DFT results

- ScO(OH) (Pmn21): optB86b-vdW total spin moment per formula unit 0.00 μB
- monoclinic CaAl2O4 (P21/m): HSE06 hybrid DFT magnetic moment 0.00 μB/formula unit
- rhombohedral Cr4WC4N (R-3m): DFT-LDA (remark: another spin order may be lower) total spin moment 5.95 μB per formula unit
- rhombohedral CaZr20Nb6N27 (R-3m): r2SCAN meta-GGA total magnetic moment 0.00 μB per formula unit